Task: estimate the r²SCAN+U result for Zn2CoTeO6 [C2/c].
Answer: largest atom-resolved magnetic moment 2.59 μB, μ_0M 0.00 T and energy change from FM to the most stable non-FM ordering -3 meV per magnetic atom

Task: estimate the r²SCAN with HSE06 band edges result for Mn replacing Cu in La2Cu2O2TeS [P4mm].
Answer: unpaired-electron count n_unp at a net charge of +1 5, unpaired-electron count n_unp at a net charge of 0 4 and unpaired-electron count n_unp at a net charge of -1 3

Q: What does PET-OMat-S (machine-learned potential) give for Ba3Pd2Cd2 [Immm]?
A: The isotropic shear modulus μ (Hill approximation) is 11.39 GPa, the isotropic Young's modulus in the Voigt–Reuss–Hill (VRH) scheme is 29.96 GPa, the ν_VRH is 0.315, the longitudinal sound velocity v_l (polycrystalline) is 2.655 km s⁻¹, the v_t (polycrystal) is 1.379 km s⁻¹ and the elastic Debye temperature θ_D is 142.3 K.

Q: What does r2SCAN give for a random alloy of Cr2.25Nb0.75B4 [Immm]?
A: The average magnitude of the local Cr spin moment (atomic spheres) is 1.46 μB.

Q: What does r2SCAN give for Rb2LiNd(BO3)2 [Pbcm]?
A: The effective mass of electrons is 0.51 m_0.

Q: What does HSE06 give for BiMnFeAmO6 [P21]?
A: The calculated smallest direct gap is 2.17 eV.

Q: What does r2SCAN give for Ba2PdAu2 [C2/m]?
A: The σ_abs/V for a small spherical nanoparticle in water at λ = 400–700 nm is 23 μm²/μm³ and the σ_abs/V for a small spherical nanoparticle in water at λ = 700–1350 nm is 9.3 μm²/μm³.

Q: What does PBEsol give for CaGeBr6 [Fm-3m]?
A: The heat of formation is -0.99 eV/atom.